Computed values

Task: estimate the r2SCAN result for melt-quenched amorphous SiON (35.5 at.% Si, 51.6 at.% O and 12.9 at.% N) (remark: a learned potential made the glass).
Answer: static k value 4.72

Task: estimate the r2SCAN result for melt-quenched amorphous boron silicon oxide (Si/(B+Si) = 0.45) (remark: a learned potential made the glass).
Answer: static k value 3.580

Q: What does r2SCAN give for amorphous Si57Al30Y13 oxynitride with 15% N (remark: a learned potential made the glass)?
A: The static k value is 7.70.

Task: estimate the r2SCAN result for melt-quenched amorphous SiAlCaON (30.6 at.% Si, 9.3 at.% Al, 2.5 at.% Ca, 17.3 at.% O and 40.3 at.% N) (remark: a learned potential made the glass).
Answer: static k value 8.253

Task: estimate the r2SCAN result for melt-quenched amorphous zinc silicon gallium oxide (Si/(Zn+Si+Ga) = 0.22, Ga/(Zn+Si+Ga) = 0.12) (remark: a learned potential made the glass).
Answer: static k value 9.555

Task: estimate the r2SCAN result for melt-quenched amorphous lanthanum zirconium hafnium oxide (Zr/(La+Zr+Hf) = 0.38, Hf/(La+Zr+Hf) = 0.19) (remark: a learned potential made the glass).
Answer: static k value 22.859

Task: estimate the r2SCAN result for melt-quenched amorphous IGZO (In:Zn:Ga = 59:30:11) (remark: a learned potential made the glass).
Answer: static k value 15.199

Q: What does r2SCAN give for melt-quenched amorphous SiAlON (32.9 at.% Si, 8.7 at.% Al, 17.5 at.% O and 40.9 at.% N) (remark: a learned potential made the glass)?
A: The static k value is 7.923.

Q: What does r2SCAN give for melt-quenched amorphous SiAlON (39.1 at.% Si, 2.5 at.% Al, 11.1 at.% O and 47.3 at.% N) (remark: a learned potential made the glass)?
A: The static k value is 8.064.

Q: What does r2SCAN give for amorphous Si83La17 oxynitride with 66% N (remark: a learned potential made the glass)?
A: The static k value is 10.987.

Q: What does r2SCAN give for melt-quenched amorphous silicon sodium aluminum oxide (Na/(Si+Na+Al) = 0.19, Al/(Si+Na+Al) = 0.1) (remark: a learned potential made the glass)?
A: The static k value is 4.862.

Task: estimate the r2SCAN result for melt-quenched amorphous As-S-Ge-Te (30 at.% S, 17 at.% Ge and 5 at.% Te, balance As) (remark: a learned potential made the glass).
Answer: static k value 12.072